First-principles data

According to r2SCAN, a (1 2 1) slab of SrCr₄N₄ (space group I4/m, no. 87) has a workfunction of 3.40 eV.
According to r²SCAN with HSE06 band edges, Mnᵢ in cubic Y₂O₃ (space group Ia3̄, no. 206) (at the defect's most favorable μ limit) has an E_f(q = +5, E_F = E_VBM) of -6.56 eV, an E_f(q = +3, E_F = E_VBM) of -5.80 eV, an E_f(q = +2, E_F = E_VBM) of -4.03 eV and an E_f(q = 0, E_F = E_VBM) of 5.07 eV.